r2SCAN meta-GGA predicts that NiRuTeO6 (space group P-31c) has a Curie temperature TC of 314 K, a magnetic ordering temperature in the mean-field approximation of 465 K and a bandwidth of the spin-wave dispersion of 218 meV.
harmonic phonons (r²SCAN+U, with PBEsol+U's Born charges) gives CaV2O4 (space group P21) a minimum Γ-point optical phonon frequency using r2SCAN with a Hubbard U correction (imaginary modes negative) of 145 cm⁻¹, a r2SCAN+U maximum zone-center phonon frequency without the nonanalytic correction of 599 cm⁻¹, a minimum phonon frequency over cell-doubling q-points calculated with r2SCAN+U (negative values indicate imaginary modes) of 40 cm⁻¹, a r2SCAN+U most negative phonon frequency (0 if no imaginary modes) of 0 cm⁻¹, a phonon ω_max (r2SCAN+U) of 666 cm⁻¹ and an average phonon frequency (r2SCAN+U) of 362 cm⁻¹.
r²SCAN+U+rVV10 predicts that C6H12CaCoO12 (space group C2/c) has an abs(CQ) for Co of 109 MHz and a highest-frequency Co NQR line of 21.5 MHz.
r2SCAN meta-GGA predicts that Cu2ZnO4 (space group R3m) (evaluated at temperature T = 600 K) has a median mean free path (MFP) of heat-conducting phonons of 44 nm, a median group velocity vg of the heat carriers of 3.2 km s⁻¹ and a median τ of heat-carrying phonons of 11 ps.
r²SCAN+rVV10 predicts that the diyttrium carbide (0001) [R-3m]/lead(111) [Fm-3m] interface has a work of separation (WoS) of 2.01 J/m², a minimum atom–atom distance between film and substrate of 3.36 Å and a contact potential difference V_CPD of 0.441 eV.
DFT (PBEsol) gives Cs2PbBr4 (space group C2/m) (+1% equibiaxial strain in (010)) (remark: without LO-TO splitting) a highest optical phonon frequency at Γ of 123 cm⁻¹.
r2SCAN meta-GGA gives α-BiAsO4 a phonon cutoff frequency of 898 cm⁻¹, a highest zone-centre LO frequency of 898 cm⁻¹, a centroid of the phonon DOS of 358 cm⁻¹, a Debye temperature θD from the average phonon frequency of 687 K, a largest gap in the vibrational density of states (VDOS) of 225 cm⁻¹ and a phonon zero-point energy EZP of 66.6 meV atom⁻¹.
DFT (PBEsol) gives Be2Si2P3Sb (space group C2) a mean atomic volume of 18.1 A^3/atom.
r2SCAN meta-GGA gives V4WC4O (space group R-3m) a calculated density of 8.034 g/cc, a ⟨dNN⟩ of 2.070 Å, an a-axis lattice constant of 2.957 Å, a cell length c of 36.98 Å and a mean O-site bond distance (CN = 6) of 2.211 Å.
r2SCAN meta-GGA predicts that Sr2PtGa3 (space group P-6m2) has a dNN(Ga–Ga) of 2.49 Å, a minimum Pt–Ga interatomic distance of 2.49 Å and a minimum Sr–Ga interatomic distance of 3.37 Å.
HSE06 hybrid DFT gives Zr2Mg (space group I4/mmm) a softest optical mode frequency at q = 0 (negative if unstable) of 145.9 cm⁻¹.
r²SCAN with HSE06 band edges gives Be on Al's site in Al2Se3 (space group Cc) (site 4a at 0.16 0.4 0.49, in the growth that favours it most) (remark: further charges may be stable) an E_f(q = +1, EF = E_VBM) of 1.46 eV, an E_f(q = 0, EF = E_VBM) of 0.62 eV and an E_f(q = -1, EF = E_VBM) of 1.40 eV.
r²SCAN+rVV10 predicts that Y7SbSe5 (space group Cmcm) has a density of states at the Fermi energy of 0.46 per eV per atom.
HSE06 hybrid DFT predicts that RbTlAgBr6 (space group C2) has a max abs(m) in Ag atomic spheres of 0.33 μ_B and a max abs(m) in Br atomic spheres of 0.12 μ_B.
DFT (PBEsol) predicts that BaMgAg2Nb2O8 (space group P-3) has a mean atomic volume of 14.3 A^3/atom.
OFR2 gives Zr3CuAl3Sn2 (space group P-62m) (remark: doubtful: it includes the strain energy of another functional's geometry) a formation energy from the elements of -0.45 eV per atom.
r2SCAN meta-GGA predicts that Ba2Pt4Sb3As (space group P-4m2) has a bandwidth of hyperbolic dispersion of 0.00 eV and a ⟨ε2^inter⟩ (800–2500 nm) of 26.
r2SCAN meta-GGA gives BaSrCuSi3 (space group Fmmm) a bulk modulus of 63 GPa.
r2SCAN meta-GGA predicts that ScHf5Zn6 (space group Immm) (remark: metallic, and in good metals electrons carry most of the heat) has a bulk/shear modulus ratio of 2.29, a longitudinal wave velocity of 4.23 km s⁻¹, a sound velocity vT (shear mode) of 2.22 km s⁻¹, a Debye sound velocity vD of 2.49 km s⁻¹, a Debye temperature TD of 284 K and a κph,min of 0.71 W/m-K.
r²SCAN+rVV10 with HSE06 band edges gives Bi(i) in alpha-Mg3Bi2 (under the most favorable growth conditions for the defect) an E_f(q = 0, EF = E_VBM) of 1.73 eV and an E_f(q = -1, EF = E_VBM) of 1.73 eV.
HSE06 hybrid DFT predicts that H4PbNCl3 (space group R3) (at a pressure of 8 GPa) has a theoretical Eg of 2.62 eV.
r²SCAN with HSE06 band edges gives Y(Ti) in orthorhombic Y2TiO5 (under the most favorable growth conditions for the defect) a ΔHf (EF = E_VBM + Eg/2) of 1.13 eV.
HSE06+BSE predicts that KSrRhH6 (space group F-43m) (+1% equibiaxial strain in (110)) has a refractive index at λ = 589 nm from the Bethe–Salpeter equation of 2.119.
r2SCAN meta-GGA gives PaRuZn2 (space group P21/m) a ⟨ε2^inter⟩ (800–2500 nm) of 30.
r²SCAN+rVV10 gives C2H12Cl2N8O10Sr (space group P-1) an elastic constant C24 of 3.1 GPa, an elastic constant C25 of -0.1 GPa, an elastic constant C26 of -2.1 GPa, an elastic constant C34 of 0.4 GPa, an elastic constant C35 of 0.2 GPa and an elastic constant C36 of -3.1 GPa.
r2SCAN meta-GGA predicts that LaCu2 on InGaAs2(001) has an areal energy density of the interface of -1.68 J/m².
r²SCAN+rVV10 gives KLiTlBi (space group R3m) an electron density-of-states effective mass of 0.90 m₀, an effective density of states in the conduction band at room temperature of 2.1e+19 cm^-3, a ΔE to next CB of 1.68 eV, an effective mass (holes) of 0.40 m₀, a density-of-states mass md* for holes of 1.3 m₀ and an effective valence band density of states (300 K) of 3.9e+19 cm^-3.
r²SCAN+rVV10 gives Cs3La2CeTe6 (space group C2/m) a formation energy from the elements of -1.73 eV per atom.
r²SCAN+rVV10 predicts that Ba2ZnGa (space group R3m) has a calculated density of 4.40 g/cc.
r2SCAN meta-GGA predicts that the (100) surface of CaRu2GeC (space group Cmcm) (ending in CaRu2GeC over CaRu2GeC) has a direction-averaged surface stress (tensile positive) of 1.0 N/m.
PBEsol + spin-orbit coupling predicts that Ca2Pt2Cd (space group Immm) has an unscreened plasma frequency of 4.6 eV, a Fermi velocity vF (rms) of 0.65 ×10⁶ m/s, a total DOS at the Fermi level (both spins) of 0.42 per eV per atom, an electron-phonon interaction constant λel-ph of 0.23, a transport EPC parameter of 0.22 and a phonon energy at which the cumulative transport electron-phonon coupling reaches half its total of 10 meV.
r²SCAN+rVV10 predicts that Pb2Bi2Te2Se3 (space group P-3m1) has a shear elastic modulus of 21 GPa and a Young's modulus of elasticity of 53 GPa.